Simulation summary

PbGeSi₃ in R3m | r2SCAN | lowest ω_opt(Γ) (< 0 if imaginary) 35.52 cm⁻¹
Cd3HgS4 in P-43m | PBEsol | lowest ω_opt(Γ) (< 0 if imaginary) 35.68 cm⁻¹
Ba4Ge2SeS7 in P1 | PBEsol | lowest ω_opt(Γ) (< 0 if imaginary) 41.14 cm⁻¹ | mean clamped-ion dielectric constant 5.502 | n∞ (orientational average) 2.345
ordered Cd₀.₆Hg₀.₄Se in R3m, keeping the Cd₃Hg₂S₅ lattice | Stillinger-Weber (force field) | lowest ω_opt(Γ) (< 0 if imaginary) 32.86 cm⁻¹
MoCo₅ in Cmmm | SevenNet-0 (machine-learned potential) | lowest ω_opt(Γ) (< 0 if imaginary) 143.7 cm⁻¹
hexagonal delafossite YCuO₂, +0.8% uniaxial deformation along [0001] | PBEsol | lowest ω_opt(Γ) (< 0 if imaginary) 40.29 cm⁻¹ | mean clamped-ion dielectric constant 5.058 | n∞ (orientational average) 2.249 | optical anisotropy Δn (ne − no) -0.126
Sc3TiIn4 in I4/mmm, on the lattice of LuSc3In4 | r2SCAN | lowest ω_opt(Γ) (< 0 if imaginary) 35.42 cm⁻¹
Ag₂CuAl₃ in P3m1 | PET-MAD-S 1.6 (machine-learned potential) | lowest ω_opt(Γ) (< 0 if imaginary) 42.25 cm⁻¹
χ-WCo₃, -2% (0001) biaxial strain | r2SCAN | lowest ω_opt(Γ) (< 0 if imaginary) 110.2 cm⁻¹
Sb2Se2Te in R3m, -3% uniaxial strain along [0001], other dimensions held | r2SCAN+D3(BJ) | lowest ω_opt(Γ) (< 0 if imaginary) 48.57 cm⁻¹
ScGaAl₂N₄ in P3m1, -1% uniaxial deformation along [0001] | r2SCAN | lowest ω_opt(Γ) (< 0 if imaginary) 119.7 cm⁻¹ | direction-averaged lattice contribution to the thermal conductivity at 300 K 72.77 W/(m·K) | κph(300 K) perpendicular to the c axis 92.26 W/(m·K) | c-axis phonon thermal conductivity κph at T = 300 K 33.78 W/(m·K) | directionally averaged lattice thermal conductivity at 300 K without isotope scattering 74.41 W/(m·K)
K₂SrGeCl₆ in R3 | PBEsol | lowest ω_opt(Γ) (< 0 if imaginary) 57.61 cm⁻¹ | mean clamped-ion dielectric constant 3.112 | n∞ (orientational average) 1.764 | optical anisotropy Δn (ne − no) -0.008
Hg5Se3Te2 in R3m | Stillinger-Weber (force field) | lowest ω_opt(Γ) (< 0 if imaginary) 23.12 cm⁻¹
Ba₆MgAg in I4/mmm | PBEsol | lowest ω_opt(Γ) (< 0 if imaginary) 33.03 cm⁻¹
Cs₂RbScF₆ in Fm3̄m | r2SCAN | lowest ω_opt(Γ) (< 0 if imaginary) -42.19 cm⁻¹ | mean clamped-ion dielectric constant 2.202 | n∞ (orientational average) 1.484 | optical anisotropy Δn (ne − no) 0.000
ZrTeS₄ in P2/m | r2SCAN+D3(BJ) | lowest ω_opt(Γ) (< 0 if imaginary) 26.15 cm⁻¹
NbNi2 in Immm, +1.2% biaxial strain in the (001) plane | PBEsol | lowest ω_opt(Γ) (< 0 if imaginary) 162.4 cm⁻¹
Ta₂V₃W in R3̄m | HSE06 | lowest ω_opt(Γ) (< 0 if imaginary) 142.8 cm⁻¹
CdHgZn₂Te₄ in I4̄ | PBEsol | lowest ω_opt(Γ) (< 0 if imaginary) 33.25 cm⁻¹ | direction-averaged lattice contribution to the thermal conductivity at 300 K 2.640 W/(m·K) | κph(300 K) perpendicular to the c axis 2.707 W/(m·K) | c-axis phonon thermal conductivity κph at T = 300 K 2.505 W/(m·K) | directionally averaged lattice thermal conductivity at 300 K without isotope scattering 2.663 W/(m·K)
Sr₃In₂O₅Se in P4/mmm | r2SCAN | lowest ω_opt(Γ) (< 0 if imaginary) -77.92 cm⁻¹
Fe₃CoPtNi₇ in Pmmm | MACE-MPA-0 (machine-learned potential) | lowest ω_opt(Γ) (< 0 if imaginary) 92.26 cm⁻¹
RbIn₄I₅ in I4/m, biaxially strained by +2.25% in the (001) plane, cell otherwise fixed | PET-OMAD-S (machine-learned potential) | lowest ω_opt(Γ) (< 0 if imaginary) 12.14 cm⁻¹
Mg₂CdZnTe₄ in P4̄m2, biaxially strained by +3% in the (110) plane, cell otherwise fixed | r2SCAN | lowest ω_opt(Γ) (< 0 if imaginary) 36.69 cm⁻¹ | mean clamped-ion dielectric constant 6.205 | n∞ (orientational average) 2.491
Sc2TiB6 in P6/mmm | PBEsol | lowest ω_opt(Γ) (< 0 if imaginary) 301.6 cm⁻¹ | e-ph resistivity at 300 K (I ∥ ab) 8.418 μΩ·cm | phonon resistivity ρph parallel to c at T = 300 K 12.58 μΩ·cm | λep 0.287 | electronic mean free path at T = 300 K 13.54 nm